Formula, Symmetry, Case, Theory, Remark, Result
P4/mmm TiAl(101) on Fm-3m CdO(100), -, -, r²SCAN+rVV10, this method failed a lab check: work of separation, work of separation W_sep 3.20 J m⁻²
Pt2CuIn, P4/mmm, -, r²SCAN + SOC, "The undoped crystal's own electrons and holes change the coefficient by 10 μV/K or more up to 10²¹ per cm³ at 300 K, up to 10²¹ at 600 K and up to 10²¹ at 900 K, and the second set's often at heavier doping and lower temperature too. Those values hang on the overlap, and on giving electrons and holes the same relaxation time", intrinsic S_aa(300 K) 2 μV/K; intrinsic S_aa(600 K) 5 μV/K; intrinsic S_aa(900 K) 7 μV/K; intrinsic Seebeck coefficient along the c axis at 300 K -1 μV/K; intrinsic Seebeck coefficient along the c axis at 600 K -3 μV/K; intrinsic Seebeck coefficient along the c axis at 900 K -5 μV/K
Cd4BeS5, I-4, 1 GPa, DFT (PBEsol), -, average volume per atom 21.7 Å^3/atom
MoLaGe3, P63/mmc, -, r2SCAN meta-GGA, -, compression modulus 117 GPa